| Crystal | Space group | Functional | Result |
|---|---|---|---|
| Fe4HfMg | F-43m | r2SCAN | conventional cell volume (Z = 4) 341.5 Å³; volume per atom 14.23 Å³ |
| GeNi8Si3V12 | R-3m | r2SCAN | conventional cell volume (hexagonal axes) 903.6 Å³; number of formula units Z 3 |
| Au3BiSr2 | Fmmm | r2SCAN+rVV10 | conventional cell volume 1304 Å³; number of formula units Z 8 |
| Hf4In3O20Ta3 | P-1 | r2SCANh | conventional cell volume 686.4 Å³; number of atoms in the cell 60; volume per atom 11.44 Å³ |
| Al2AsB3N4 | Imm2 | PBEsol | conventional cell volume (20 atoms) 181.5 Å³ |
| As2RbSn2 | P-3m1 | r2SCAN+rVV10 | conventional cell volume 303.3 Å³; number of formula units Z 2 |
| GeO4Sn | Pnc2 | rigid-ion Morse (force field) | conventional cell volume 127.5 Å³; number of atoms in the cell 12; volume per atom 10.63 Å³ |
| Mg2HgZnSe4 | Cm | r2SCAN | conventional cell volume 418.0 Å³; number of formula units Z 2 |
| CdPbSeTe | R3m | vdW-DF | conventional cell volume (hexagonal axes) 378.9 Å³; number of atoms in the cell 12 |
| Hf2Pd | I4/mmm | PBE | conventional cell volume 117.7 Å³; number of atoms in the cell 6; volume per atom 19.61 Å³ |
| IrRhPt2 | P3m1 | PET-OMat-S (machine-learned potential) | conventional cell volume (4 atoms) 59.94 Å³; volume per atom 14.98 Å³ |
| Ba3EuSi8 | Cmmm | PBEsol | conventional cell volume (24 atoms) 561.0 Å³; volume per atom 23.38 Å³ |